First-principles data

HSE06+BSE predicts that orthorhombic Ca2MgO3 (Immm) (P = 4.5 GPa) has a lowest direct exciton binding energy of 0.566 eV, a lowest bright exciton energy of 5.694 eV and a refractive index at λ = 589 nm from the Bethe–Salpeter equation of 1.962.
HSE06+BSE gives orthorhombic BiSbF6 (Amm2) a lowest direct exciton binding energy of 0.671 eV, a lowest bright exciton energy of 5.115 eV and a refractive index at λ = 589 nm from the Bethe–Salpeter equation of 2.010.
HSE06+BSE predicts that cubic CH4 (I-43m) has a lowest direct exciton binding energy of 2.008 eV, a lowest bright exciton energy of 7.444 eV and a refractive index at λ = 589 nm from the Bethe–Salpeter equation of 1.519.
HSE06+BSE gives hexagonal CaO (P63/mmc) (-0.75% equibiaxial strain in (0001)) a lowest direct exciton binding energy of 0.659 eV, a lowest bright exciton energy of 4.688 eV and a refractive index at λ = 589 nm from the Bethe–Salpeter equation of 2.041. Experiment gives unstrained CaO (lime, cubic, Fm-3m) a refractive index of 1.837 (at 589 nm).